Rb2Al2BiAsH2 in Pm, -2.4% uniaxial strain along [010] by TASK -> calculated VBM–CBM gap 2.6 eV
Ni(110) with a Ni3Se2(01-12) overlayer by r2SCAN+rVV10 -> ideal work of separation (W_sep) 3.01 J/m2, shortest interatomic distance across the interface 2.36 Å, ΔΦ (Ni3Se2 relative to Ni) 0.582 eV
TiNbAlC in P63mc by r2SCAN -> G 125 GPa, E-modulus 301 GPa
InRhO3 in Pnma, holes by r2SCAN with spin–orbit coupling (remark: The undoped crystal's own electrons and holes change the coefficient by 10 μV/K or more up to 10¹⁹ per cm³ at 900 K, and the second set's often at heavier doping and lower temperature too. Those values, of which some even have their sign reversed, hang on the gap, and on giving electrons and holes the same relaxation time. r2SCAN usually makes a gap too narrow. HSE06 gives these bands a gap of 2.17 eV) -> Seebeck coefficient α for a doping density of 1e+18/cm³ at 900 K -83 μV/K, Seebeck coefficient α for a doping density of 1e+19/cm³ at 900 K 529 μV/K, Seebeck coefficient α for a doping density of 1e+20/cm³ at 900 K 430 μV/K, Seebeck coefficient α for a doping density of 1e+21/cm³ at 900 K 235 μV/K
Ba2CaMg in Imm2 by r2SCAN -> net magnetization 0.1 μB per atom
C16H11ClO in P1 by RS-DDH -> calculated Eg (direct) 4.104 eV
VNi3 in I4/mmm, on the lattice of TaNi3 by WC (remark: doubtful: the average over energy may be far from the value at the Fermi level itself, and can even change the other way) -> average DOS within approximately ±0.2 eV of the Fermi level 0.773 states/eV per atom
Sr2Rh in Fm-3m, (100) face, terminated by a half-occupied layer of Rh over 2 Sr by r2SCAN -> surface energy σ 0.7 J/m2
K2Ge2Se5 in P21/c by HSE06 -> ΔEf -0.8 eV atom⁻¹
InTe in R-3m by r2SCAN+rVV10 shifted to the HSE06 gap -> calculated optical absorption onset relative to Eg 0.24 eV, energy at which direct absorption first reaches 10 per micrometre 2.42 eV, direct-transition absorption coefficient α(589 nm) 3.2 per μm, maximum theoretical PV efficiency for a 0.5-micrometer-thick absorber (direct absorption only) 23.8 %
NbTe3 in Cmcm by r2SCAN+rVV10 -> 450 nm reflectance 47 %, 550 nm reflectance 41 %, 633 nm reflectance 41 %, 650 nm reflectance 41 %
YNiGe in Pnma, neutral B in an interstitial position, 24-atom cell by HSE06 -> average DOS within approximately ±0.4 eV of the Fermi level 0.337 states/eV per atom
PdTi3S6 in P-31c by r2SCAN (remark: metallic, and in good metals electrons carry most of the heat) -> bulk/shear modulus ratio 1.94, compressional wave velocity 5.40 km/s, sound velocity vT (shear mode) 2.98 km/s, average sound velocity 3.33 km/s, Debye temperature 377 K, minimal lattice thermal conductivity (k_min) 0.92 W/(m·K)
Na2PrHoSe4 in P2/m by r2SCAN+rVV10 shifted to the HSE06 gap (remark: 4f levels left out) -> calculated optical absorption onset relative to Eg 0.71 eV, energy at which direct absorption first reaches 10 per micrometre 3.40 eV, direct-transition absorption coefficient α(589 nm) 0.00 per μm, maximum theoretical PV efficiency for a 0.5-micrometer-thick absorber (direct absorption only) 3.9 %
Fe4CoSiB2 in I4/mcm by PBEsol+DMFT at 600 K with a fixed double counting, paramagnetic -> charge gap of the paramagnetic DMFT solution 0.0 eV, m*/m_band (DMFT) 2.39, γ per formula unit (DMFT) 55.4 mJ/(mol K²), maximum instantaneous local moment along a single axis (DMFT) 1.95 μB, maximum persistent local moment μ_loc (one Cartesian component, paramagnetic DMFT) 0.97 μB
NaMnSeS in Pmmn by r2SCAN -> me*[100] 0.35 m_e, effective electron mass in the c direction 3.3 m_e, electron effective mass along [010] 7.9 m_e